- PbI<sub>2</sub> (space group P4<sub>2</sub>/mnm, no. 136): PET-OMAD-S (machine-learned potential) unit cell volume (6 atoms) 269.1 Å³
- MnO (space group R-3m, no. 166): DFT-r2SCAN unit cell volume (hexagonal axes, Z = 3) 64.55 Å³, volume per atom 10.76 Å³
- Li2TiO3 (space group Imm2): optB88-vdW unit cell volume (12 atoms) 106.1 Å³
- Cu<sub>5</sub>Rh<sub>2</sub> (space group C2/c, no. 15): r2SCAN+D3(BJ) unit cell volume 336.5 Å³, number of formula units Z 4, volume per atom 12.02 Å³
- FeTi<sub>4</sub> (space group I4/m, no. 87): DFT-PBEsol unit cell volume (10 atoms) 148.4 Å³, volume per atom 14.84 Å³
- Ga4AlN2As3 (space group R3m): PET-OMat-S (machine-learned potential) unit cell volume (hexagonal axes, 30 atoms) 550.6 Å³
- BeCu<sub>2</sub>GeS<sub>4</sub> (space group I-42m, no. 121): DFT-r2SCAN unit cell volume (Z = 2) 274.2 Å³
- Pd<sub>5</sub>NiC<sub>2</sub> (space group C2, no. 5): DFT-r2SCAN unit cell volume (16 atoms) 201.8 Å³, volume per atom 12.61 Å³
- Mn2WSi (space group Ama2): DFT-r2SCAN unit cell volume (Z = 4) 194.1 Å³
- PbAuNaTe<sub>2</sub> (space group P2/c, no. 13): DFT-r2SCAN unit cell volume 324.7 Å³, number of formula units Z 2
- TlLi<sub>2</sub>ICl<sub>2</sub> (space group I-42m, no. 121): DFT-HSE06 unit cell volume (Z = 4) 658.8 Å³, volume per atom 27.45 Å³
- PbLiRbF<sub>6</sub> (space group P312, no. 149): PET-MAD-S 1.6 (machine-learned potential) unit cell volume (Z = 1) 159.4 Å³, volume per atom 17.71 Å³
- MoTaHfSe<sub>6</sub> (space group P-1, no. 2): r2SCAN+rVV10 unit cell volume (36 atoms) 829.1 Å³, volume per atom 23.03 Å³
- ScRhGeAl4 (space group P4/mmm): DFT-HSE06 unit cell volume 117.4 Å³, number of atoms in the cell 7, volume per atom 16.78 Å³
- C10H12N2O8S2 (space group P-1): r2SCAN+D3(BJ) unit cell volume 344.6 Å³, number of formula units Z 1
- 3C-SiC: PET-MAD-S 1.6 (machine-learned potential) unit cell volume (Z = 4) 82.78 Å³
- SnHfO<sub>4</sub> (space group I4<sub>1</sub>/amd, no. 141): DFT-r2SCAN unit cell volume 311.8 Å³, number of formula units Z 4
- Al<sub>4</sub>CoNi (space group I422, no. 97): EAM (force field) (remark: doubtful: it relaxed to a cell whose proportions differ from the given one's by over 8%) unit cell volume 187.6 Å³, number of atoms in the cell 12, volume per atom 15.63 Å³
- IrAg<sub>2</sub>Sc<sub>3</sub> (space group P-3m1, no. 164): DFT (LDA) unit cell volume 105.1 Å³, number of atoms in the cell 6
- RhOsGdSi<sub>2</sub> (space group I-4m2, no. 119): DFT-r2SCAN unit cell volume 166.7 Å³, number of atoms in the cell 10
- CrMn<sub>3</sub>AgSe<sub>5</sub> (space group P3m1, no. 156): DFT-r2SCAN unit cell volume 233.8 Å³, number of atoms in the cell 10, volume per atom 23.38 Å³
- Ga<sub>3</sub>AgSc<sub>2</sub> (space group P3m1, no. 156): DFT-HSE06 unit cell volume 111.2 Å³, number of atoms in the cell 6
- Mg2Ga (space group P63/mmc): PET-MAD-S 1.6 (machine-learned potential) unit cell volume 121.9 Å³, number of atoms in the cell 6
- Cu<sub>2</sub>YSi (space group Cmcm, no. 63): DFT-r2SCAN unit cell volume 259.7 Å³, number of formula units Z 4, volume per atom 16.23 Å³